DFT results

Cr2Te3 in P-31c, (10-11) surface, ending in Te over Cr
functional: DFT (r2SCAN)
workfunction: 5.2 eV